Hf2Sn2C3O (R-3m), at 15 GPa | HSE06 | bulk modulus: 252 GPa
cubic H₁₆Li₁₂Si (No. 217) | r²SCAN | bulk modulus: 23 GPa
Ce3Zr5O16 (C222) | r²SCAN | bulk modulus: 180 GPa
orthorhombic Cr₂Ga₆Zr₃ (No. 59) | PBEsol | bulk modulus: 128 GPa
Bi2TeSe2 (Immm) | r2SCAN+rVV10 | bulk modulus: 29 GPa
orthorhombic BiInS₄Zn (No. 74) | r²SCAN | bulk modulus: 70 GPa
tetragonal lithium aluminum disulfide (No. 122) | r²SCAN | bulk modulus: 49 GPa
monoclinic Co₃In₂O₈ (No. 12) | r2SCAN+U | bulk modulus: 198 GPa